Calculated properties

CdV<sub>2</sub>(P<sub>2</sub>O<sub>7</sub>)<sub>2</sub> (P-1)
functional: r²SCAN+U
closest P–O contact distance: 1.49 Å
closest V–O contact distance: 1.93 Å
closest Cd–O contact distance: 2.33 Å